Computed values

Pd5InAl2 in I4/mmm, wavelength: 633, thickness: 10; PBEsol; colour coordinate b*: 11; C*ab: 10.7; α_sol (flat surface): 35 %; light transmittance τv of a layer of thickness 10 nm under daylight illumination: 34 %; width of the hyperbolic energy window: 0.00 eV; reflectance difference between polarizations at 633 nm: 7 points